Simulation summary

Ga$_{2}$Mn$_{3}$O$_{8}$ (C2/m) was studied in r2SCAN meta-GGA, where its unit cell volume equals 294.1 Å³ and its number of atoms in the cell equals 26.

Within DFT (PBE), Ho2Zr7Co2Ge4 (P4/mbm) is found to have a unit cell volume (Z = 2) of 604.2 Å³.

simple cubic As was studied in r2SCAN+D3(BJ) (remark: doubtful), where its unit-cell volume (1 atom) equals 19.34 Å³.

Zn$_{3}$Mg$_{5}$S$_{6}$SeTe (Cm) was studied in DFT (PBEsol), where its cell volume (32 atoms) equals 728.3 Å³.

Bi$_{2}$TiCd (R$\bar{3}$m) was studied in DFT (PBE), where its cell volume (hexagonal axes, 12 atoms) equals 328.2 Å³.

Within DFT (PBE), orthorhombic HfPbO$_{3}$ (Pbam) is found to have a unit cell volume (Z = 8) of 572.2 Å³.

Mg2IrCu3 (R-3m) was studied in r2SCAN meta-GGA, where its cell volume (hexagonal axes) equals 260.2 Å³ and its number of formula units Z equals 3.

Within DFT (PBEsol), Ni$_{4}$CoTi$_{3}$Si$_{4}$ (Pm) is found to have a volume of the conventional unit cell of 147.7 Å³ and a number of formula units Z of 1.

Within vdW-DF-cx, TiS (P-6m2) is found to have a volume of the conventional unit cell of 29.26 Å³ and a number of atoms in the cell of 2.

ZnCdO$_{2}$ (R3m) was studied in DFT (PBEsol), where its volume of the conventional unit cell (hexagonal axes) equals 165.3 Å³ and its number of formula units Z equals 3.

Within r2SCAN+rVV10, β-V$_{2}$Zn$_{2}$O$_{7}$ is found to have a cell volume of 262.7 Å³ and a number of formula units Z of 2.

Bi$_{3}$Ir (Im$\bar{3}$) was studied in DFT (PBEsol), where its volume of the conventional unit cell (Z = 8) equals 904.1 Å³ and its volume per atom equals 28.25 Å³.

Within HSE06 hybrid DFT, ZnHg$_{2}$CdS$_{4}$ (Cm) is found to have a cell volume V of 387.4 Å³ and a number of formula units Z of 2.

Cu$_{3}$Nb$_{4}$ (P6/mmm) was studied in r2SCAN meta-GGA, where its volume of the unit cell equals 106.3 Å³ and its number of atoms in the cell equals 7.

Within r2SCAN meta-GGA, Rh$_{5}$GdH$_{3}$ (P31m) is found to have a unit-cell volume of 110.1 Å³ and a number of atoms in the cell of 9.

KI2 (C2/m) was studied in PET-OMat-S (machine-learned potential), where its cell volume V equals 612.5 Å³ and its number of atoms in the cell equals 12.

Within r2SCAN+rVV10, SnMgCs$_{2}$ (P6$_{3}$/mmc) is found to have a volume of the unit cell (Z = 2) of 353.4 Å³.

Within HSEsol, K$_{2}$BrCl (Cmc2$_{1}$) is found to have a conventional cell volume of 1578 Å³ and a number of atoms in the cell of 48.

RuCoGa2 (Fm-3m) was studied in DFT-LDA, where its unit cell volume (Z = 4) equals 196.3 Å³ and its volume per atom equals 12.27 Å³.

Cu$_{4}$La$_{2}$As$_{3}$ (I$\bar{4}$m2) was studied in DFT (PBEsol), where its unit-cell volume equals 337.5 Å³ and its number of atoms in the cell equals 18.

Within DFT (PBEsol), AlTaZrC (P$\bar{3}$m1) is found to have a volume of the conventional unit cell of 124.0 Å³ and a number of formula units Z of 2.

Within GFN1-xTB (tight binding), Sn$_{7}$Ge (P$\bar{4}$3m) is found to have a volume of the conventional unit cell of 261.3 Å³ and a number of formula units Z of 1.

Within r2SCAN+U, CaLiP (Pnma) is found to have a volume of the unit cell (12 atoms) of 228.0 Å³.

Rh3Ir (Pm-3m) was studied in optB86b-vdW, where its cell volume V (4 atoms) equals 55.59 Å³.